r2SCAN predicts that tetragonal CuFeSe2 (No. 115) (temperature: 300) has a r2SCAN four-phonon scattering fraction for heat-carrying modes at 300 K of 24 % and a r2SCAN BTE mean free path Λ50 at 50% thermal conductivity accumulation at 300 K of 214.7 nm.